Crystal	Symmetry	System	Functional	Remark	Result
CuCdF4	I4/mcm	-	r2SCAN meta-GGA	-	rms displacement at 298 K (Cu, c) 0.079 Å; rms displacement at 298 K (Cu, perpendicular to c) 0.096 Å; rms displacement at 298 K (Cd, c) 0.086 Å; rms displacement at 298 K (Cd, perpendicular to c) 0.082 Å; rms displacement at 298 K (F, c) 0.115 Å; rms displacement at 298 K (F, perpendicular to c) 0.109 Å
Mg2CuGa3	Pmm2	-	r2SCAN meta-GGA	-	field gradient Vzz (Cu) 3.62 ×10²¹ V/m²; field gradient's asymmetry (Cu) 0.09; quadrupole coupling size (Cu) 19.3 MHz; highest NQR line (Cu) 9.64 MHz
C₁₄H₁₁KO₄	C2/c, #15	-	r2SCAN+rVV10	-	electrons per atom (filled shells, O 2p) 4.7; band centre from the valence band top (filled shells, O 2p) -3.03 eV
Fe2CoGe	P4/mmm	-	PET-OMat-S (machine-learned potential)	-	lowest optical phonon at the zone centre (negative if imaginary) 150.7 cm⁻¹
Ba₂MgSbAs	Cmc2₁, #36	-	r2SCAN + spin-orbit coupling	The undoped crystal's own electrons and holes change the coefficient by 10 μV/K or more up to 10¹⁸ per cm³ at 900 K, and the second set's often at heavier doping and lower temperature too. Those values hang on the gap, and on giving electrons and holes the same relaxation time. r2SCAN usually makes a gap too narrow. HSE06 gives these bands a gap of 1.24 eV	undoped Seebeck coefficient (a, 600 K) -386 μV/K; undoped Seebeck coefficient (a, 900 K) -331 μV/K
Si₃C	C2/m, #12	+0.75% biaxial strain parallel to (001)	HSE06 hybrid DFT	-	density of states within about 0.2 eV of the Fermi level 0.119 states/eV per atom; energy relative to the unstrained cell 1.104 meV/atom; mean in-plane stress, positive in tension 1.578 GPa
Sr2ZnBiP	P21/m	interstitial H, in the growth that favours it most	r2SCAN+rVV10 with HSE06 band edges	-	formation energy with Fermi level at valence band top (charge +1) 0.97 eV; formation energy with Fermi level at valence band top (charge 0) 0.97 eV; formation energy with Fermi level at valence band top (charge -1) 0.98 eV
sodium calcium thulium sulfide NaCaTmS₃	C2/m, #12	-	r2SCAN+rVV10	-	shear modulus 41 GPa; Young's modulus 100 GPa